DFT results

## C9H9N3O6 (P-1)
r2SCAN+rVV10 results
valence-band separation Ev1 − Ev2: 0.03 eV

## HfTi2Fe3Al6 (Imm2)
HSE06 results
calculated band gap: 0.94 eV

## HfTa₂VO₈ (C222, #21), at 6 GPa
r2SCAN results
first-shell O bond distance (max.): 2.156 Å
volumetric strain: -3.557 %

## ilmenite-type LiAsO₃
AFQMC on cohesion (with the RPA's size correction) results
atomisation energy per atom calculated with AFQMC: 4.37 eV per atom
fraction of the cohesive energy due to electron correlation: 50 %

## CsBe₂PH₂ (Cmcm, #63)
r2SCAN shifted to the HSE06 gap results
refractive index in the long-wavelength limit: 2.07
high-frequency dielectric constant: 4.30
real part of the complex refractive index at 589 nm: 2.16
zero-frequency electronic birefringence Δn(0): 0.084
birefringence Δn at 589 nm: 0.106
V-number: 17

## K2NaSbSe4 (I-42m)
r2SCAN+rVV10 results
average Bader charge of K: 0.81 e
average Bader charge of Na: 0.85 e
average Bader charge of Sb: 1.17 e
average Bader charge of Se: -0.91 e

## Pd₅Ag₂Sn (I4/mmm, #139)
r2SCAN results
incompressibility: 150 GPa

## Sr₅In₂Al₃Sn (P6̄m2, #187)
r2SCAN results
calculated band gap: 0.00 eV